Calculated properties

formula  functional  γ_int [J/m2]
VB on SiGe(110)  DFT (r2SCAN)  1.81
ZrSi/Si(110), with Hf segregated at the interface  DFT (r2SCAN)  0.81